Calculated properties

NbWMo$_2$C$_2$ [P2$_1$] by r²SCAN => energy of formation -0.28 eV/atom
UPtAl [P-62m] by r²SCAN => energy of formation -0.88 eV/atom
ZrRu$_2$Sb [P4/mmm] by MS2 => energy of formation -0.50 eV/atom
Ag$_2$Hg$_2$SiSe$_3$S$_2$ [C2] by r²SCAN => energy of formation -0.32 eV/atom
Cr$_8$Ir [I4/mmm] by PET-OMat-S (machine-learned potential) => energy of formation 0.02 eV/atom
Mg$_2$HgZn$_2$Se$_5$ [I-4m2] by r2SCAN+rVV10 => energy of formation -0.94 eV/atom
Mn$_2$Pt$_9$Zn [P4/mmm] by r²SCAN => energy of formation -0.47 eV/atom
AgInSe2 [Pmn21] by HSE => energy of formation -0.48 eV/atom; vs measured: AgInSe2 (I-42d): formation enthalpy -241.8 kJ/mol, or -0.6265 eV/atom
LiZnNiF$_6$ [P4$_2$nm] by r2SCAN+U => energy of formation -2.41 eV/atom
PbZn4Se3Te2 [R3m] by LDA (remark: doubtful: it includes the strain energy of another functional's geometry) => energy of formation -0.42 eV/atom
Hf2Ni3Cu3 [R32] by LDA (remark: doubtful: it includes the strain energy of another functional's geometry) => energy of formation -0.35 eV/atom
Ag$_3$BiCl$_6$ [R-3] by HSE => energy of formation -0.78 eV/atom
In$_2$GaAlN$_4$ [P3m1] by r²SCAN => energy of formation -0.51 eV/atom
Cs2NpI4Cl2 [C2/m] by r2SCAN+rVV10 => energy of formation -1.79 eV/atom
Ca$_4$Pt [I4$_1$/amd] by r²SCAN => energy of formation -0.51 eV/atom
Na$_2$PuSnTe$_4$ [P2/m] by r2SCAN+rVV10 => energy of formation -0.96 eV/atom
Si$_2$Se$_3$ [P6$_3$/mmc] by r2SCAN+rVV10 => energy of formation -0.22 eV/atom
Ba$_5$Sr$_2$Ta$_3$O$_{15}$ [I4] by r²SCAN => energy of formation -3.17 eV/atom
AgSnSb [P3m1] by LDA (remark: doubtful: it includes the strain energy of another functional's geometry) => energy of formation 0.08 eV/atom
Ce15B8N25 [R-3c] by LDA => energy of formation -1.66 eV/atom
RbAu$_4$In$_2$ [I4/mcm] by r²SCAN => energy of formation -0.31 eV/atom
LiTl$_2$ScCl$_6$ [Fm-3m] by r2SCAN+rVV10 => energy of formation -1.95 eV/atom
Ba$_2$BiCdO$_6$ [I4/m] by r²SCAN => energy of formation -1.84 eV/atom
Cs2LiNbS4 [P-1] by r2SCAN+rVV10 => energy of formation -1.48 eV/atom
LiBi [P4/mmm] by LDA => energy of formation -0.42 eV/atom
In$_2$O [R-3m] by rev-vdW-DF2 (remark: doubtful: it relaxed to a cell whose proportions differ from the given one's by over 8%) => energy of formation -0.77 eV/atom
K$_2$Cu$_2$Br$_5$ [Ima2] by r2SCAN+rVV10 => energy of formation -1.09 eV/atom
Rb$_2$K$_2$V$_2$O$_7$ [C2/m] by r²SCAN => energy of formation -2.45 eV/atom
RbMgZnCl$_5$ [C2/c] by r2SCAN+rVV10 => energy of formation -1.96 eV/atom
BiPoBr [P3m1] by r2SCAN+rVV10 => energy of formation -0.50 eV/atom
MgLaYAl [F-43m] by HSE => energy of formation -0.35 eV/atom
Hf$_8$Ga$_2$SiGe [P422] by SevenNet-0 (machine-learned potential) => energy of formation -0.55 eV/atom